DFT results

Crystal & Symmetry & Functional & Remark & Result \\
\hline
OsWTa & I4mm & DFT (r2SCAN) & - & volume of the unit cell 95.94 Å³; number of formula units Z 2 \\
Pd₂Rh₂Zr & Cmmm & DFT (r2SCAN) & - & unit-cell volume (20 atoms) 307.4 Å³; volume per atom 15.37 Å³ \\
scheelite LuNbO4 & I41/a & DFT-PBEsol & - & unit cell volume 281.7 Å³; number of atoms in the cell 24; volume per atom 11.74 Å³ \\
Pb₃MgO₄ & I4mm & vdW-DF-C09 & doubtful: it relaxed to a cell whose proportions differ from the given one's by over 8% & volume of the unit cell 295.6 Å³; number of atoms in the cell 16 \\
Ni₉DyGe₄ & I4/mcm & DFT-PBE & - & conventional cell volume 734.2 Å³; number of atoms in the cell 56 \\
RbCaBr3 & Pnma & r²SCAN+rVV10 & - & cell volume (Z = 4) 682.6 Å³ \\
Sc₆Se₅ & C2/m & PET-MAD-S 1.6 (machine-learned potential) & - & unit cell volume 464.1 Å³; number of formula units Z 2; volume per atom 21.09 Å³ \\
ordered Ba₀.₅Sr₀.₅Te & P4/mmm & PET-OMAD-S (machine-learned potential) & - & unit cell volume 156.9 Å³; number of atoms in the cell 4; volume per atom 39.21 Å³ \\
GaAuLi₂ & F-43m & DFT (r2SCAN) & - & cell volume V 235.1 Å³; number of atoms in the cell 16 \\
Sc₂SeP & P6₃/mmc & DFT-PBEsol & - & cell volume V (Z = 2) 151.7 Å³; volume per atom 18.96 Å³ \\
ZrSeTe & P3m1 & PBE+D3(BJ) & - & volume of the unit cell 79.37 Å³; number of atoms in the cell 3; volume per atom 26.46 Å³ \\
FeAuSe₂ & R3m & SevenNet-0 (machine-learned potential) & - & cell volume V (hexagonal axes) 282.1 Å³; number of formula units Z 3; volume per atom 23.51 Å³ \\
AlVNiO₄ & Imma & PBE+U & - & volume of the unit cell 291.8 Å³; number of atoms in the cell 28; volume per atom 10.42 Å³ \\
Pb₇La₃ & Cmmm & DFT (LDA) & - & cell volume (20 atoms) 572.3 Å³ \\
TlInC₂N₄ & R-3m & r²SCAN+rVV10 & - & unit cell volume (hexagonal axes, 24 atoms) 351.1 Å³ \\
Cd₆Mo & Fm-3m & DFT (r2SCAN) & - & unit cell volume 598.1 Å³; number of formula units Z 4 \\